Crystal & Symmetry & Theory & Lowest Γ-point phonon frequency excluding acoustic modes (imaginary reported as negative) [cm^-1] \\
\hline
Mo3Au2 & I4/mmm & HSE06 hybrid DFT & 101.8 \\
YTl2InCl6 & R3 & PET-OMat-S (machine-learned potential) & 30.88 \\